hexagonal Ga₃Pd₂ (space group P6₃/mmc) was studied in r2SCAN, where its conventional cell volume (Z = 2) equals 170.2 Å³. Within r2SCAN, tetragonal ordered HgS₀.₂₅Se₀.₂₅Te₀.₅ (space group I4̄2m) is found to have a cell volume of 504.0 Å³ and a number of atoms in the cell of 16. tetragonal Cu₂AgRu₃ (space group P4/mmm) was studied in PET-OMAD-S (machine-learned potential), where its unit-cell volume equals 80.27 Å³ and its number of atoms in the cell equals 6. tetragonal Y₂VO₈As (space group I4̄m2) was studied in r2SCAN+U, where its unit cell volume equals 317.0 Å³ and its number of formula units Z equals 2.